According to PET-OMAD-S (machine-learned potential), ZnCd3Se4 (space group P-43m, no. 215) has a unit cell volume of 212.8 Å³ and a number of atoms in the cell of 8.
At the DFT-PBE level, MnCdPI (space group P3m1, no. 156) shows a unit cell volume (4 atoms) of 94.83 Å³.
According to PET-MAD-S 1.6 (machine-learned potential), Ba2Ca3Ge (space group R-3m, no. 166) has a unit cell volume (hexagonal axes, 18 atoms) of 713.5 Å³.
At the r2SCAN+rVV10 level, Nb3As4 (space group I-43d, no. 220) shows a unit cell volume of 484.1 Å³, a number of atoms in the cell of 28 and a volume per atom of 17.29 Å³.
At the DFT-PBE level, Al2NP (space group P3m1, no. 156) shows a unit cell volume of 61.27 Å³ and a number of atoms in the cell of 4.
At the DFT-r2SCAN level, MgAg7In4 (space group P-1, no. 2) shows a unit cell volume of 240.7 Å³ and a number of atoms in the cell of 12.
At the DFT-PBEsol level, WMoO6 (space group P4cc, no. 103) shows a unit cell volume of 214.7 Å³ and a number of atoms in the cell of 16.
According to DFT-HSE06, ceria (cerium dioxide) (space group Fm-3m, no. 225) has a unit cell volume of 157.0 Å³, a number of atoms in the cell of 12 and a volume per atom of 13.08 Å³.
At the PET-OMat-S (machine-learned potential) level, TiWNiAl5 (space group P2, no. 3) shows a unit cell volume (8 atoms) of 118.1 Å³.
According to DFT-r2SCAN, Ag6SbAsS6 (space group R3, no. 146) has a unit cell volume (hexagonal axes, 42 atoms) of 936.6 Å³.
At the GFN1-xTB (tight binding) level, Co2PtNiSi4 (space group Pm) (remark: doubtful: it relaxed to a cell whose proportions differ from the given one's by over 8%) shows a unit cell volume of 109.1 Å³ and a number of atoms in the cell of 8.
At the DFT-r2SCAN level, In2AlP3 (space group C2/m) shows a unit cell volume (Z = 2) of 237.9 Å³.
At the DFT-PBEsol level, NiAs-type SnCu (space group P63/mmc) shows a unit cell volume (4 atoms) of 73.17 Å³.
According to DFT-PBE, NbPdCu4 (space group F-43m, no. 216) has a unit cell volume of 319.4 Å³ and a number of atoms in the cell of 24.
At the WC level, Zn3Se2Te (space group P-3m1, no. 164) shows a unit cell volume (6 atoms) of 117.7 Å³.
At the DFT-PBEsol level, Ba5SrZrO8 (space group Immm, no. 71) shows a unit cell volume (Z = 2) of 591.8 Å³.
At the PET-OMat-S (machine-learned potential) level, L10 NiCu (space group P4/mmm) shows a unit cell volume of 22.37 Å³ and a number of atoms in the cell of 2.
At the r2SCAN+SOC level, CsKNaLuF6 (space group I-4, no. 82) shows a unit cell volume of 341.6 Å³, a number of atoms in the cell of 20 and a volume per atom of 17.08 Å³.
At the DFT-HSE06 level, Sc6AsP2S3 (space group C2/m, no. 12) shows a unit cell volume of 441.6 Å³ and a number of formula units Z of 2.
At the MACE-MPA-0+D3(BJ) (machine-learned potential) level, P4SeO7 (space group P-1, no. 2) shows a unit cell volume (Z = 2) of 383.7 Å³.
At the DFT (LDA) level, Ni8Al3B (space group P422, no. 89) shows a unit cell volume (12 atoms) of 129.4 Å³ and a volume per atom of 10.78 Å³.
According to DFT-PBEsol, Mn2V2Se3S3 (space group Pm, no. 6) has a unit cell volume of 161.5 Å³ and a number of formula units Z of 1.
According to r2SCAN+rVV10, LaRhP (space group I41md, no. 109) has a unit cell volume (12 atoms) of 244.1 Å³.
At the GFN1-xTB (tight binding) level, HfTi3Se8 (space group P-43m) shows a unit cell volume of 245.1 Å³ and a number of atoms in the cell of 12.